crystal & functional & interface energy per unit area [J/m2] \\
\hline
ZrIr2 on AlN(10-10) & DFT-r2SCAN & 2.05 \\